Computed values

| compound | space group | theory | result |
|---|---|---|---|
| L21 Rh₂MnHf | - | r2SCAN | volumetric mass density 11.66 g/cm3; atomisation energy per atom 5.95 eV per atom; total density of states (TDOS) at E_F 0.26 per eV per atom |
| LiRuCuSi | P42/mmc | r2SCAN | volumetric mass density 7.16 g/cm3; formation energy ΔE_cp relative to the most competing phases 26 meV atom⁻¹; atomisation energy per atom 4.48 eV per atom; total density of states (TDOS) at E_F 0.28 per eV per atom |
| FeTlCl₃ | Cmmm, #65 | r2SCAN+U+rVV10 | volumetric mass density 5.13 g/cm3; formation energy ΔE_cp relative to the most competing phases 28 meV atom⁻¹ |
| MoTe₃ | Cmcm, #63 | rev-vdW-DF2 | volumetric mass density 7.85 g/cm3; formation energy ΔE_cp relative to the most competing phases 77 meV atom⁻¹; total density of states (TDOS) at E_F 0.40 per eV per atom |